Calculations on trigonal GeO2(10-10) grown on hexagonal perovskite Ba5Nb4O15(0001) with r2SCAN+rVV10 yield a shortest distance across of 1.76 Å.
Calculations on hexagonal TaB2(10-11) grown on rhombohedral Ag3AsSe3(11-20) with r2SCAN+rVV10 yield a shortest distance across of 2.05 Å and an interface dipole of -0.39 eV.
With r2SCAN+rVV10, we obtain for tetragonal Nb4N5(001) grown on hexagonal AlN(10-10) a shortest distance across of 1.90 Å and an interface dipole of -0.702 eV.
With r2SCAN+rVV10, we obtain for cubic LaNi2(111) grown on fluorite CaF2(111) a shortest distance across of 2.51 Å.
Calculations on cubic LaRu2(100) grown on orthorhombic Gd3NbO7(010) with r2SCAN+rVV10 yield a shortest distance across of 2.33 Å and an interface dipole of -0.277 eV.
With r2SCAN+rVV10, we obtain for orthorhombic RuP2(010) grown on SiO2(101) (P4_12_12) a shortest distance across of 1.64 Å and an interface dipole of -1.42 eV.
With r2SCAN+rVV10, we obtain for hexagonal ZrB2(10-11) grown on tetragonal NbAs(001) a shortest distance across of 2.16 Å.
Calculations on P4/mbm YB4(100) on I-42d AgInS2(101) with r2SCAN+rVV10 yield a shortest distance across of 1.84 Å and an interface dipole of -1.23 eV.
Calculations on tetragonal TaP(001) grown on tetragonal NbP(001), fit 2 with r2SCAN+rVV10 yield a shortest distance across of 2.73 Å.
With r2SCAN+rVV10, we obtain for rhombohedral BiFeO3(11-20) grown on tetragonal SnO2(100) a shortest distance across of 1.96 Å.
With r2SCAN+rVV10, we obtain for orthorhombic CuTe(001) grown on tetragonal BaCu2O2(112) a shortest distance across of 2.62 Å and an interface dipole of 0.0920 eV.
Calculations on cubic TiRu(110) grown on rhombohedral RbDyO2(10-14) with r2SCAN+rVV10 yield a shortest distance across of 1.96 Å and an interface dipole of 3.88 eV.